First-principles data

| Formula | Space group | System | Functional | Vacuum work function [eV] |
|---|---|---|---|---|
| LaAuGa(001) surface | Imm2 | 2 Ga termination above 2 Au | r²SCAN | 4.35 |
| Sr<sub>2</sub>Mg<sub>3</sub>Cu<sub>2</sub>(20-1) surface | C2/m | half a plane of Sr termination above Mg | r²SCAN | 2.45 |